Calculated properties

SrIr2Al10 in Cmcm by r2SCAN -> modulus of rigidity 83.5 GPa, Young's modulus (Y) 203 GPa, Poisson's ratio ν 0.22, density 5.73 g/cm³, bulk modulus of elasticity 119 GPa, universal anisotropy index A^U 0.01
BaTiN₂ in P4/nmm by r2SCAN -> modulus of rigidity 49.3 GPa, Young's modulus (Y) 129 GPa, Poisson's ratio ν 0.31, density 5.55 g/cm³, bulk modulus of elasticity 105 GPa, universal anisotropy index A^U 2.0
ReNiB in Pnma by r2SCAN -> modulus of rigidity 136 GPa, Young's modulus (Y) 361 GPa
MnAl₂AsO₈ in Cmmm by r2SCAN+U -> modulus of rigidity 145 GPa, Young's modulus (Y) 359 GPa, Poisson's ratio ν 0.24, density 4.76 g/cm³, bulk modulus of elasticity 225 GPa, universal anisotropy index A^U 0.82
Fe₂IrGe in F4̄3m by r2SCAN -> modulus of rigidity 53.0 GPa, Young's modulus (Y) 146 GPa, Poisson's ratio ν 0.38, density 12.1 g/cm³, bulk modulus of elasticity 205 GPa, universal anisotropy index A^U 5.2
BaPdAg₂In in Imm2 by r2SCAN -> modulus of rigidity 13.2 GPa, Young's modulus (Y) 36.8 GPa, Poisson's ratio ν 0.39, density 7.74 g/cm³, bulk modulus of elasticity 52.8 GPa, universal anisotropy index A^U 1.2
CaCuZn₃ in Cmcm by r2SCAN -> modulus of rigidity 17.7 GPa, Young's modulus (Y) 48.8 GPa, Poisson's ratio ν 0.38, density 5.56 g/cm³, bulk modulus of elasticity 63.7 GPa, universal anisotropy index A^U 2.0
Ag₂Al₂SeS₃ in C2 by r2SCAN -> modulus of rigidity 19.4 GPa, Young's modulus (Y) 53.1 GPa, Poisson's ratio ν 0.37, density 4.19 g/cm³, bulk modulus of elasticity 66.4 GPa, universal anisotropy index A^U 0.67